Computed values

* monoclinic Ca2RuTaO6 (C2/m): r2SCAN volume 12 Å³/atom
* monoclinic Ga2TeSeS (Cc): r2SCAN+rVV10 volume 26 Å³/atom
* tetragonal NbSn (I4/mmm), +0.8% uniaxial strain parallel to [001]: PBEsol volume 22 Å³/atom
* rhombohedral Rb2FeTe3O12 (R-3m): r2SCAN volume 14 Å³/atom